orthorhombic VInMg2N4 (space group Pmn21) | r²SCAN | In quadrupolar coupling magnitude: 64.1 MHz | highest In NQR frequency: 9.92 MHz | electric field gradient Vzz at V: 1.50 ×10²¹ V/m² | V-site field-gradient asymmetry parameter: 0.32 | V quadrupolar coupling magnitude: 1.89 MHz | highest V NQR frequency: 0.400 MHz
tetragonal Ga2ZnY5 (space group I4/mcm) | r²SCAN | Ga quadrupolar coupling magnitude: 13.6 MHz | highest Ga NQR frequency: 7.23 MHz
tetragonal Pt3Ca2GeSi4 (space group P-4m2) | r²SCAN | Ge quadrupolar coupling magnitude: 66.4 MHz | highest Ge NQR frequency: 11.1 MHz
LaIrPdSn2 (space group P4/nmm) | r²SCAN | Pd quadrupolar coupling magnitude: 37.5 MHz | highest Pd NQR frequency: 11.3 MHz
triclinic C12H20Cl8N2Ni3O2 (space group P-1) | r2SCAN+rVV10 | O quadrupolar coupling magnitude: 9.13 MHz | highest O NQR frequency: 2.54 MHz
triclinic RbSbClF3 (space group P-1) | r²SCAN | Sb quadrupolar coupling magnitude: 418 MHz | highest Sb NQR frequency: 124 MHz | electric field gradient Vzz at Cl: -4.82 ×10²¹ V/m² | Cl-site field-gradient asymmetry parameter: 0.33 | Cl quadrupolar coupling magnitude: 9.52 MHz | highest Cl NQR frequency: 4.85 MHz
orthorhombic Mg2Y3Ca2 (space group Cmmm) | r²SCAN | Mg quadrupolar coupling magnitude: 0.969 MHz | highest Mg NQR frequency: 0.281 MHz
K3Ba3IrO8 (space group R-3m) | r²SCAN | Ba quadrupolar coupling magnitude: 158 MHz | highest Ba NQR frequency: 82.2 MHz
MoCoRu2 (space group P4/mmm) | r²SCAN | Co quadrupolar coupling magnitude: 33.1 MHz | highest Co NQR frequency: 6.88 MHz | electric field gradient Vzz at Ru: 2.19 ×10²¹ V/m² | Ru-site field-gradient asymmetry parameter: 0.38 | Ru quadrupolar coupling magnitude: 24.3 MHz | highest Ru NQR frequency: 7.09 MHz
tetragonal VHfSb (space group I4/mmm) | r²SCAN | V quadrupolar coupling magnitude: 3.21 MHz | highest V NQR frequency: 0.685 MHz | electric field gradient Vzz at Sb: 0.14 ×10²¹ V/m² | Sb-site field-gradient asymmetry parameter: 0.00 | Sb quadrupolar coupling magnitude: 1.86 MHz | highest Sb NQR frequency: 0.559 MHz
hexagonal GaTi2N (space group P63/mmc) | r²SCAN | Ga quadrupolar coupling magnitude: 60.6 MHz | highest Ga NQR frequency: 30.3 MHz | electric field gradient Vzz at N: 0.16 ×10²¹ V/m² | N-site field-gradient asymmetry parameter: 0.00 | N quadrupolar coupling magnitude: 0.081 MHz | highest N NQR frequency: 0.061 MHz
CaMg2Au8 (space group C2/m) | r²SCAN | Mg quadrupolar coupling magnitude: 2.46 MHz | highest Mg NQR frequency: 0.684 MHz
orthorhombic CaBa2F6 (space group Immm) | r²SCAN | Ca quadrupolar coupling magnitude: 1.15 MHz | highest Ca NQR frequency: 0.245 MHz
La2RuPd3As4 (space group P-4m2) | r²SCAN | Ru quadrupolar coupling magnitude: 72.5 MHz | highest Ru NQR frequency: 21.8 MHz
orthorhombic SnFr2As2 (space group Ibam) | r2SCAN+rVV10 | As quadrupolar coupling magnitude: 156 MHz | highest As NQR frequency: 82.4 MHz
tetragonal Ru2ErGe2 (space group I4/mmm) | r²SCAN | Ge quadrupolar coupling magnitude: 30.0 MHz | highest Ge NQR frequency: 5.01 MHz
CoNiZn4 (space group Cmmm) | r²SCAN | Ni quadrupolar coupling magnitude: 12.8 MHz | highest Ni NQR frequency: 6.66 MHz
hexagonal CuSb (space group P63/mmc) | r²SCAN | Sb quadrupolar coupling magnitude: 101 MHz | highest Sb NQR frequency: 30.2 MHz
monoclinic PdBiBa2O6 (space group C2/m) | r²SCAN | Bi quadrupolar coupling magnitude: 412 MHz | highest Bi NQR frequency: 68.7 MHz
rhombohedral V3NaBr8 (space group R-3m) | r2SCAN+U+rVV10 | V quadrupolar coupling magnitude: 1.86 MHz | highest V NQR frequency: 0.398 MHz
ScGa3Al2 (space group Cmmm) | r²SCAN | Al quadrupolar coupling magnitude: 2.89 MHz | highest Al NQR frequency: 0.797 MHz
ZnBeSe2 (space group R3m) | r²SCAN | Be quadrupolar coupling magnitude: 0.084 MHz | highest Be NQR frequency: 0.042 MHz
monoclinic CaSr2Ba3S6 (space group C2/m) | r2SCAN+rVV10 | Ca quadrupolar coupling magnitude: 0.329 MHz | highest Ca NQR frequency: 0.070 MHz
rhombohedral InNi2Sr (space group R3m) | r²SCAN | In quadrupolar coupling magnitude: 125 MHz | highest In NQR frequency: 20.9 MHz